Simulation summary

compound & space group & system & method & remark & result \\
\hline
UCdO4 & Cmmm & +1.6% uniaxial strain along [001] & SCAN & - & energy relative to the unstrained cell 3.339 meV/atom; uniaxial stress, positive in tension 4.215 GPa \\
KAgSe & P4/nmm, no. 129 & hole carriers & r2SCAN+SOC & The undoped crystal's own electrons and holes change the coefficient by 10 μV/K or more up to 10¹⁸ per cm³ at 900 K, and the second set's often at heavier doping and lower temperature too. Those values hang on the gap, and on giving electrons and holes the same relaxation time. r2SCAN usually makes a gap too narrow. HSE06 gives these bands a gap of 1.34 eV & Seebeck coefficient at 600 K (doping 1e+18 per cm³) 655 μV/K; Seebeck coefficient at 600 K (doping 1e+19 per cm³) 458 μV/K; Seebeck coefficient at 600 K (doping 1e+20 per cm³) 267 μV/K; Seebeck coefficient at 600 K (doping 1e+21 per cm³) 110 μV/K \\
Ti3RhAl2N & Fd-3m & - & DFT-r2SCAN & - & absorption of a small sphere in water (400 to 700 nm) 18 μm²/μm³; absorption of a small sphere in water (700 to 1350 nm) 5.2 μm²/μm³ \\
tetragonal Zr$_{3}$Si(110)/marcasite-type NiSb$_{2}$(010) & - & - & r2SCAN+rVV10 & - & work of separation 2.86 J/m²; shortest distance across 2.74 Å; contact potential -0.96 eV \\